First-principles data

ZrAgAl (P-6m2)
functional: GGA-PBEsol
cell volume V: 54.56 Å³
number of formula units Z: 1

ThTe (P63/mmc)
functional: r²SCAN+rVV10
cell volume V (4 atoms): 124.9 Å³

Ga3AlTe4 (P3m1)
functional: r²SCAN+rVV10
cell volume V: 245.7 Å³
number of formula units Z: 1

HfTiLi2 (P4mm)
functional: WC
cell volume V: 77.19 Å³
number of formula units Z: 1